Crystal	Symmetry	Method	Remark	Total magnetic moment [μB/formula unit]
Rb2NiSb2	Cmcm	DFT-r2SCAN	-	0.00
olivine FePO4	Pnma	r2SCAN+U	-	0.00
CaCo$_3$Ir$_4$O$_{12}$	Im$\bar{3}$	DFT-r2SCAN	another spin order may be lower	5.0
KGd2CuS4	Cmcm	DFT-r2SCAN	-	0.00
Sr$_2$CoCrO$_5$	Ima2	r2SCAN+U	-	0.00
Sr$_3$La$_3$Al$_3$Ti$_2$ReO$_{18}$	P$\bar{1}$	DFT-HSE06	the magnetic order is undecided	0.00
InCl	Cmcm	r2SCAN+rVV10	-	0.00
TlAg$_5$S$_3$	P6$_3$/mcm	DFT-PBE	-	0.00
Cr$_2$MnGeN	I4/mcm	DFT-r2SCAN	-	0.98
CrSnNbO$_6$	R3	PBE+U	another spin order may be lower	1.00
Tl$_7$Sm$_6$GaSe$_{14}$	R$\bar{3}$	r2SCAN+rVV10	4f moments left out	0.00
Cs$_2$CuAlF$_6$	P4/mmm	DFT-r2SCAN	-	0.00